r2SCAN+U+rVV10 gives V$_6$O$_5$F$_{19}$ (P1) a crystallographic density D$_x$ of 3.46 g cm⁻³.
DFT-r2SCAN gives YInO$_3$ (yttrium indate) (P6$_3$cm) a highest directional κ$_L$ at 300 K (r2SCAN) of 13.32 W/mK.
r2SCAN+rVV10 gives Ba$_3$As$_4$ (Fdd2) an average QTAIM atomic volume of Ba of 29.0 Å3 and an average QTAIM atomic volume of As of 35.5 Å3.
r2SCAN+rVV10 shifted to the HSE06 gap gives K2Na2US4 (No. 12) a static refractive index n(0) of 1.89, a high-frequency dielectric constant of 3.58, a real refractive index (589 nm) of 1.96, a birefringence in the long-wavelength limit of 0.100, a Δn(589 nm) of 0.117 and an Abbe number V$_d$ of 19.
DFT-r2SCAN predicts that Sr$_6$In$_2$N (P$\bar{1}$) has a maximum local moment m$_{max}$ of 0.20 Bohr magnetons, a saturation magnetization of 0.00 T, an absolute spin polarisation at the Fermi level of 0.00 % and an E(lowest non-FM order) − E(FM) of -30 meV per magnetic atom.
WC gives Ti$_2$Au$_2$AlTl (P$\bar{4}$m2) (remark: doubtful) a CBM effective mass of 0.58 m₀.
DFT-r2SCAN gives Fe2C2N3H3F5 (C2/c) (remark: without LO-TO splitting) a highest phonon wavenumber at q = 0 (without LO–TO splitting) of 3319 cm-1.
r2SCAN+rVV10 gives C11H12ClO4P (P-1) a density of states effective mass for electrons of 6.1 m₀, an effective conduction band density of states (300 K) of 3.8e+20 cm⁻³, an energy distance from the lowest conduction band to the next of 0.17 eV, an effective mass of a hole (m*$_h$) of 13 m₀, a m$_h$* (DOS) of 11 m₀ and a valence band effective density of states N$_v$ at 300 K of 9.6e+20 cm⁻³.